DFT results

* PtAgO2 (P2/m): DFT-LDA unit cell volume 103.7 Å³, number of atoms in the cell 8, volume per atom 12.97 Å³
* Ca3MgPAsI2 (Pm): r2SCAN meta-GGA unit cell volume (Z = 1) 236.2 Å³
* Ca5PtCd2 (Fmmm): r2SCAN meta-GGA unit cell volume (64 atoms) 1916 Å³
* SnCdO2 (P4/nmm): rev-vdW-DF2 unit cell volume (8 atoms) 131.6 Å³
* cubic perovskite cesium magnesium fluoride: DFT (PBEsol) unit cell volume 73.10 Å³, number of formula units Z 1
* Ba2VO4 (I4/mmm): r²SCAN+rVV10 unit cell volume (Z = 2) 209.3 Å³
* CaPdF4 (I4/mcm): HSE06 hybrid DFT unit cell volume (Z = 4) 327.6 Å³
* NbTe3O9 (Cc): r2SCAN meta-GGA unit cell volume 782.1 Å³, number of atoms in the cell 52